{"compound": "K3PuSb2Te6", "space_group": "C2/m, No. 12", "method": "HSE06", "calculated least direct gap [eV]": 1.97}
{"compound": "SrCa3Cu4", "space_group": "P3m1", "method": "PET-OMAD-S (machine-learned potential)", "bulk modulus [GPa]": 29}
{"compound": "Ti4MnRu3", "space_group": "P4/mmm, No. 123", "method": "r²SCAN", "mean interband ε2 from 800 to 2500 nm": 32}
{"compound": "AuSnSb", "space_group": "F-43m, No. 216", "method": "GGA-PBEsol", "energy of formation [eV per atom]": -0.08}
{"compound": "Sr2PtZn3Ga4", "space_group": "P-4m2, No. 115", "system": "V_{Zn} (q = 0) (4-fold site), 30-atom supercell, elemental reference states", "method": "PET-OMat-S (machine-learned potential)", "defect formation energy [eV]": 0.43}
{"compound": "NiAs-type NiBi", "method": "r²SCAN", "wavelength (dip in reflectance) [nm]": 530, "reflectance (dip in reflectance) [%]": 52}
{"compound": "Na2HgO2", "space_group": "I4/mmm, No. 139", "system": "Li_{Hg}", "method": "r²SCAN with HSE06 band edges", "remark": "further charges may be stable", "zero phonon line (electron capture at charge 0) [eV]": 1.16, "relaxation energy (electron capture at charge 0) [eV]": 0.61, "mean phonon energy (electron capture at charge 0) [meV]": 40, "lower bound on the Huang Rhys factor (electron capture at charge 0)": 15.1, "classical barrier to nonradiative capture (electron capture at charge 0) [eV]": 0.13, "emission peak if radiative (electron capture at charge 0) [eV]": 0.55}
{"compound": "Y3AuZn2", "space_group": "P4/mmm", "method": "r²SCAN", "absorption of a small sphere in water (400 to 700 nm) [μm²/μm³]": 20, "absorption of a small sphere in water (700 to 1350 nm) [μm²/μm³]": 7.2}
{"compound": "La3Ni2Rh2Ge4", "space_group": "Immm, No. 71", "method": "r²SCAN", "resistivity times mean free path along worst axis [×10⁻¹⁶ Ω m²]": 38.9}
{"compound": "NdMg2Ga4", "space_group": "Immm, No. 71", "system": "(013) surface plane", "method": "r²SCAN", "work function [eV]": 3.78}
{"compound": "Ti6FeAs2", "space_group": "P-62m, No. 189", "method": "r²SCAN+SOC", "magnetic anisotropy constant [MJ/m³]": 0.037, "magnetic anisotropy energy [meV per magnetic atom]": 0.016}
{"compound": "Hf2TaC3", "space_group": "P-3m1, No. 164", "method": "r²SCAN", "lowest optical phonon at the zone centre (negative if imaginary) [cm⁻¹]": 99.57}
{"compound": "Hg6S5Te", "space_group": "C2", "method": "GGA-PBEsol", "volume [Å³ per atom]": 26.7}
{"compound": "Rb3AuGe4", "space_group": "Pmmn, No. 59", "system": "P_{Ge}, Wyckoff position 4f (0.55, 0.25, 0.56)", "method": "r²SCAN with HSE06 band edges", "remark": "further charges may be stable", "unpaired electrons (charge +1)": 0.00, "unpaired electrons (charge 0)": 1}
{"compound": "K3Nd(PO4)2", "space_group": "P2_1/m, No. 11", "method": "r²SCAN", "remark": "4f moments left out", "net moment [μB per atom]": 0.00}
{"compound": "CoIr3", "space_group": "C2/m, No. 12", "system": "(111) surface plane, CoIr3-terminated, with CoIr3 beneath", "method": "r²SCAN", "moment within spheres of topmost atoms (Co) [μB]": 2.09}